DFT results

NaInAs in C2/m by PET-MAD-S 1.6 (machine-learned potential) => unit cell volume 300.0 Å³, number of formula units Z 4
Th4Si3S in Cmmm by r²SCAN => unit cell volume 429.3 Å³, number of atoms in the cell 16